DFT results

Sr₆ScAl(BO₃)₆ [R3̄, no. 148], element: Sr by r2SCAN, harmonic, at constant volume → harmonic heat capacity at 298 K by r2SCAN 531 J/(mol K)
LaIrGe [I4₁md, no. 109] by r2SCAN, harmonic, at constant volume → harmonic heat capacity at 298 K by r2SCAN 72.3 J/(mol K)